Simulation summary

When Al2AsSb (P3m1) is calculated with PBEsol on HSE06 bands with spin–orbit coupling, the electron mobility averaged over all directions at 300 K is 3084 cm²/Vs, the basal-plane component of the electron mobility tensor at 300 K is 3289 cm²/Vs, the electron mobility along the c axis at 300 K is 2674 cm²/Vs, the electron mobility μ_n (avg. in strained plane, T = 300 K) is 3289 cm²/Vs, the mobility of electrons along the normal to the strained plane at T = 300 K is 2674 cm²/Vs and the directionally averaged hole mobility at 300 K is 664.5 cm²/Vs.
When B4P2AsSb (Amm2, No. 38) (at 5 GPa) is calculated with PBEsol on HSE06 bands with spin–orbit coupling (remark: doubtful), the electron mobility averaged over all directions at 300 K is 791.3 cm²/Vs and the directionally averaged hole mobility at 300 K is 2501 cm²/Vs.
We ran PBEsol on HSE06 bands with spin–orbit coupling on Sc3GaN4 (Cmmm, No. 65) (-0.5% biaxial strain in the (010) plane) and found that its electron mobility averaged over all directions at 300 K is 406.0 cm²/Vs, its electron mobility μ_n (avg. in strained plane, T = 300 K) is 565.8 cm²/Vs, its mobility of electrons along the normal to the strained plane at T = 300 K is 86.45 cm²/Vs, its directionally averaged hole mobility at 300 K is 195.9 cm²/Vs, its mean in-plane hole mobility at 300 K (plane of strain) is 242.6 cm²/Vs and its p-type carrier mobility at 300 K, perpendicular to the plane of applied strain is 102.6 cm²/Vs.